Task: estimate the r²SCAN+U result for LiCoSiO4 (Imma).
Answer: calculated lowest direct bandgap 3.22 eV

Q: What does r2SCAN give for Mg2Ga intermetallic (P-62c, no. 190)?
A: The superconducting gap Δ is 0.074 meV, the λ_L is 57 nm, the ξ is 1300 nm, the Sommerfeld constant γ including the electron-phonon factor (1 + λ) is 3.0 mJ/(K² mol of formula units), the total DOS at the Fermi level (both spins) is 0.29 per eV per atom and the unscreened plasma frequency is 4.2 eV.